compound & symmetry & system & functional & remark & result & experiment \\
\hline
CaMgO$_{2}$ & R-3m & using the MgCdO$_{2}$ cell parameters & LDA+U & without LO-TO splitting & highest optical phonon frequency at Γ 542 cm-1 & - \\
WPbO$_{4}$I & C2/m & - & r²SCAN+rVV10 & - & energy above the convex hull 124 meV per atom; cohesive energy E$_{c}$ 5.16 eV per atom; ρ 6.56 g/cc; formation enthalpy with spin-orbit coupling -1.627 eV per atom & - \\
1T-PtS$_{2}$ & - & - & r²SCAN+rVV10 & - & energy above the convex hull 0.0 meV per atom; cohesive energy E$_{c}$ 4.54 eV per atom; ρ 7.68 g/cc; formation enthalpy with spin-orbit coupling -0.447 eV per atom & cohesive energy = 4.25 eV per atom (heats of formation), density = 7.85 g/cm³ (hexagonal, 298 K), formation enthalpy = -108.8 kJ/mol \\
K$_{2}$MgC$_{2}$O$_{6}$ & R-3m & - & r2SCAN & - & ΔE$_{f}$ -2.06 eV per atom & - \\
LaBaTe$_{2}$ & R-3m & - & SevenNet-0 (machine-learned potential) & - & lowest optical phonon frequency at Γ (imaginary shown as negative) 56.80 cm-1 & - \\
CrV$_{3}$Ti$_{2}$ & R-3m & - & r²SCAN + SOC & - & orbital moment of Ti for c-axis magnetisation -0.003 μB; orbital moment of V for c-axis magnetisation -0.008 μB; orbital magnetic moment of titanium with spins along the a axis -0.005 μB; orbital magnetic moment of vanadium with spins along the a axis -0.007 μB & - \\
BeHgO$_{2}$ & I-42d & - & HSE06 & - & theoretical direct band gap 1.67 eV; theoretical band gap with SOC 1.32 eV; theoretical smallest same-k valence-to-conduction gap with SOC 1.63 eV & - \\
olivine-type SnMg$_{2}$S$_{4}$ & - & free carriers (electrons) & HSE06 + SOC & - & absolute Seebeck coefficient S(T = 300 K) at doping level N = 1e+18 cm⁻³ -470 μV K⁻¹; absolute Seebeck coefficient S(T = 300 K) at doping level N = 1e+19 cm⁻³ -292 μV K⁻¹; absolute Seebeck coefficient S(T = 300 K) at doping level N = 1e+20 cm⁻³ -161 μV K⁻¹; absolute Seebeck coefficient S(T = 300 K) at doping level N = 1e+21 cm⁻³ -40 μV K⁻¹ & - \\
CuF$_{3}$ & C2/m & - & PBEsol+D3(BJ) & - & maximum local spin moment 1.069 μB & - \\
Al$_{3}$Au$_{4}$La & P4/mmm & - & r²SCAN+D3(BJ)-ATM+SOC & - & theoretical bandgap 0.00 eV & - \\
AlInY$_{2}$ & Amm2 & - & r²SCAN+rVV10 & doubtful & mean Fermi velocity ⟨v$_{F}$⟩ 2.952 10⁵ m/s & - \\
YGa/AlGaAs$_{2}$(110) interface & - & - & r²SCAN with HSE06 band edges & this method failed its lab check & n-SBH 0.42 eV; p-SBH 1.32 eV & - \\
PtNi$_{2}$S$_{6}$ & C2/m & - & r²SCAN+rVV10 & - & energy above the convex hull 97 meV per atom; cohesive energy E$_{c}$ 4.18 eV per atom; ρ 5.16 g/cc; formation enthalpy with spin-orbit coupling -0.359 eV per atom & - \\
Cu$_{7}$PbCa$_{8}$F$_{32}$ & Cmmm & - & PBEsol & - & ΔE$_{f}$ -2.76 eV per atom & - \\
Sn$_{2}$ZnCdCu$_{4}$S$_{8}$(110) surface & P-42m & terminated by half a layer of Cu$_{4}$S$_{4}$, with CdZnSn$_{2}$S$_{4}$ beneath, from the bulk band edges & HSE06 & - & surface electron affinity χ 4.62 eV & - \\
amorphous Al94Nb6 oxide & - & - & r²SCAN with HSE06's shift & a learned potential made the glass & theoretical optical band gap E$_{g}$ from the Tauc plot 4.437 eV; RI at 633 nm 1.718 & - \\
InFeF$_{6}$ & P-31c & - & r²SCAN+U & - & Fe RMS displacement per axis at 298 K 0.086 Å; In RMS displacement per axis at 298 K 0.086 Å; F RMS displacement per axis at 298 K 0.118 Å & - \\
Sb$_{2}$F$_{7}$ & P2$_{1}$/m & $\mathrm{S_{F}}$, Wyckoff 2e, fractional coordinates (0.34, 0.25, 0.62), defect formation energy minimized over allowed chemical potentials & r²SCAN+rVV10 with HSE06 band edges & further charges may be stable & defect formation energy with E$_{F}$ halfway between the VBM and CBM 2.33 eV & - \\
V$_{2}$AmCeO$_{8}$ & I-4m2 & - & r²SCAN+U & - & theoretical width of the forbidden gap in the insulating spin sub-band 3.62 eV & - \\
stillwellite-(Ce) (CeSiBO$_{5}$) & - & - & r²SCAN+U & - & net magnetization 0.12 μ_B/atom & - \\
PtLa$_{3}$Sb & Pnma & - & r²SCAN+rVV10 & - & ΔE$_{f}$ -1.12 eV per atom & - \\
SnSi$_{3}$ & R3m & - & LDA & - & ΔE$_{f}$ 0.13 eV per atom & - \\
Sc4AuAl3 & P4/mmm & - & r2SCAN & - & product of resistivity and electron mean free path along the least favourable axis 33.5 ×10⁻¹⁶ Ω m² & - \\
ThK$_{2}$Br$_{8}$ & C2/m & - & r²SCAN+rVV10 & - & energy above the convex hull 70 meV per atom; cohesive energy E$_{c}$ 3.40 eV per atom; ρ 3.70 g/cc; formation enthalpy with spin-orbit coupling -1.572 eV per atom & - \\
Fd-3m PrMg2(111) on Pmc21 InGaN2(100) [wurtzite (11-20)] & - & - & r²SCAN+rVV10 & this method failed a lab check: work of separation & W$_{sep}$ 2.67 J m⁻² & - \\
MnRaF$_{4}$ & Cmc2$_{1}$ & - & HSE06 & - & largest sphere-integrated Mn moment magnitude 4.21 μB & - \\
LiBe3AlC2H2 & P63mc & - & r2SCAN & - & ρ 1.83 g/cc; energy relative to competing phases 60 meV per atom; cohesive energy E$_{c}$ 4.29 eV per atom & - \\
Ti$_{5}$HgS$_{8}$ & C2/m & - & r²SCAN+rVV10 & - & atomic volume 18.7 Å³/atom & - \\
Fe2O(PO4) & C2/c & - & r²SCAN+U & - & K/G 2.39; v$_{l}$ 7.93 km/s; transverse sound velocity 4.11 km/s; mean acoustic wave velocity 4.60 km/s; Debye temperature T$_{D}$ 611 K; minimum phonon thermal conductivity 1.8 W/m-K & - \\
CoRuSc$_{6}$(100) surface & I4/mmm & 6.7 Å thick layer & r2SCAN & doubtful & WF 3.48 eV & - \\
HgSr$_{2}$P$_{2}$ & Cmc2$_{1}$ & - & r²SCAN+rVV10 & - & energy above the convex hull 0.0 meV per atom; cohesive energy E$_{c}$ 3.36 eV per atom; ρ 5.47 g/cc; formation enthalpy with spin-orbit coupling -1.029 eV per atom & - \\
Rh$_{2}$Mg$_{4}$La & P4$_{2}$/mnm & - & r2SCAN & - & modulus of the magnesium nuclear quadrupole coupling e²Qq/h 8.57 MHz; position of the highest-frequency peak in the magnesium NQR spectrum 2.32 MHz; electric field gradient V$_{zz}$ at Rh -9.04 ×10²¹ V/m²; Rh quadrupolar asymmetry parameter η$_{Q}$ 0.19 & - \\